Calculated properties

## film of hexagonal BN (0001) on Al (111)
r2SCAN+rVV10 results
remark: this method missed its lab check
out-of-plane static permittivity of the film's bulk crystal: 3.34
ion-clamped dielectric constant of the film's bulk crystal perpendicular to the film plane: 2.77